Simulation summary

[r2SCAN meta-GGA] MgZr2Co2 (Immm): mean atoms-in-molecules (AIM) charge on Mg = 1.48 e, mean atoms-in-molecules (AIM) charge on Zr = 1.17 e, mean atoms-in-molecules (AIM) charge on Co = -1.90 e